- Mo₃Mn₂O₈ [P6₃mc]: BEEF-vdW net magnetic moment per formula unit 0.00 μB
- UIn₆Bi₆Ba₁₄RaO₄₂ [R3̄]: r²SCANh total magnetic moment 0.00 μB per formula unit
- zinc-blende FeN [F-43m]: GGA-PBEsol net moment 0.00 μB/formula unit
- L21 SnMnNi₂: r²SCAN magnetic moment 4.4 μB/formula unit
- AlCu₂Co₂ [I4/mmm]: HSE06 (remark: another spin order may be lower) magnetic moment 3.59 μB per formula unit
- Tl2GeS3 [P-1]: HSE06 magnetic moment 0.00 μB per formula unit
- LiLaTe2 [R-3m]: r²SCAN magnetic moment 0.00 μB per formula unit
- Co₂SrGeP [Cm]: LDA total magnetic moment 0.00 μB per formula unit
- RuSrF₆ [P1̄]: r²SCAN total magnetic moment 0.00 μB/formula unit
- VGd₂O₂Se₂ [R3̄m]: r²SCAN magnetic moment 0.00 μB per formula unit
- SrLa3InSe3 [Pm-3m]: r²SCAN+rVV10 total magnetic moment 0.00 μB per formula unit
- Ca2CoMoO6 [I4/m]: r²SCAN magnetic moment per formula unit 0.00 μB